Simulation summary

GGA-PBE gives aktashite (Cu₆Hg₃As₄S₁₂) (+1.5% strain along the [0001] axis, no transverse cell relaxation) an elastic strain energy of 1.212 meV/atom and a stress along the uniaxial loading direction (positive for tension) of 1.349 GPa.

DD-r2SCANH with spin-orbit coupling gives orthorhombic RbB₃O₅ [P2₁2₁2₁] an energy by which the lowest direct gap exceeds the band gap with the DD-r2SCANH functional of 0.01 eV.

r2SCAN, of the electrons alone, at long wavelengths gives monoclinic SrMg₂Ga₂N₄ [Cm] an optical refractive index of 2.341 and an optical birefringence of 0.045.

HSE predicts that trigonal SrMg₅P₄ [P3̄m1] has a calculated minimum direct band gap of 2.68 eV.

PBEsol gives Si: the Si(001) surface with 1 As, 1 P, 1 Si and 2 H added, structure 3b510c an energy difference ΔE with respect to the starting configuration of -2.00 eV.

r²SCAN gives monoclinic Pb₂NiTeO₆ [C2/m] a largest site-resolved magnetic moment of 1.66 Bohr magnetons, a volume magnetization μ_0M of 0.00 T and a FM stabilisation energy against the most favourable competing order of -28 meV per magnetic atom.

r²SCAN predicts that trigonal YGaN₂ [P3m1] has a conduction-band effective mass of 0.16 m0.

GGA-PBE predicts that VWN2 [Imm2] has a N(E) within ~0.2 eV of E_F of 0.520 states/eV per atom and a mean magnitude of the group velocity on the Fermi surface of 3.876 10⁵ m/s.

GGA-PBE predicts that monoclinic TiGeSi(001) surface [C2/c] (6.5 Å thin film) has an avg. NN distance r_NN of 2.567 angstrom, an extent of the slab's atomic coordinates along the surface normal of 4.765 angstrom and a min. internuclear distance of 2.458 angstrom.

PBEsol+DMFT at 600 K with a fixed double counting, paramagnetic predicts that CsTiTe2 [C2/m] (double counting: fixed, kelvin: 600) has a PM-state E_gap (DMFT) of 0.0 eV, a mass enhancement m*/m from DFT+DMFT of 2.4, a γ_DMFT per f.u. of 46.6 mJ/(mol K²), a largest PM-state long-lived site magnetic moment along one axis calculated with DMFT of 1.0 Bohr magnetons and a largest DMFT instantaneous on-site magnetic moment (z component) of 1.66 Bohr magnetons.

r2SCAN+D4 gives orthorhombic CuCl₂ [Pnnm] a magnetization M of 0.0 μB/atom.

GGA-PBE predicts that rhombohedral double perovskite Ba₂BiSbO₆ has a theoretical density of 7.21 g/cm3, a decomposition energy (negative if stable) of -28 meV/atom and a cohesive energy (E_coh) of 4.78 eV per atom.